DFT results

Task: estimate the r2SCAN+rVV10 with HSE06 band edges result for a zinc vacancy defect ($\mathrm{Vac_{Zn}}$) in Zn$_4$TeSe$_3$ (P-43m) (at the chemical potential limit most favorable to the defect) (remark: further charges may be stable).
Answer: formation energy with Fermi level at valence band top (charge +4) 3.09 eV, formation energy with Fermi level at valence band top (charge +3) 2.46 eV, formation energy with Fermi level at valence band top (charge 0) 2.37 eV, formation energy with Fermi level at valence band top (charge -1) 2.49 eV and formation energy with Fermi level at valence band top (charge -2) 3.42 eV

Task: estimate the r2SCAN with HSE06 band edges result for a vanadium-on-copper substitution in AgCu$_2$PS$_4$ (Pmn2$_1$) (at the chemical potential limit most favorable to the defect).
Answer: formation energy with Fermi level at valence band top (charge +2) 0.94 eV, formation energy with Fermi level at valence band top (charge +1) 1.36 eV, formation energy with Fermi level at valence band top (charge 0) 2.84 eV, formation energy with Fermi level at valence band top (charge -1) 4.83 eV, formation energy with Fermi level at valence band top (charge -2) 6.49 eV and formation energy with Fermi level at valence band top (charge -3) 8.80 eV

Q: What does r2SCAN with HSE06 band edges give for Ge on P's site in LaSiP3 (P21/c) (site 4e at 0.16 0.06 0.46, in the growth that favours it most)?
A: The formation energy with Fermi level at valence band top (charge +1) is 0.64 eV, the formation energy with Fermi level at valence band top (charge 0) is 0.89 eV and the formation energy with Fermi level at valence band top (charge -1) is 1.34 eV.

Task: estimate the r2SCAN with HSE06 band edges result for a copper-on-titanium substitution ($\mathrm{Cu_{Ti}}$) in rhombohedral BaTiO$_3$ (R3m) (at the chemical potential limit most favorable to the defect) (remark: further charges may be stable).
Answer: formation energy with Fermi level at valence band top (charge -1) 2.60 eV, formation energy with Fermi level at valence band top (charge -2) 4.18 eV and formation energy with Fermi level at valence band top (charge -3) 6.97 eV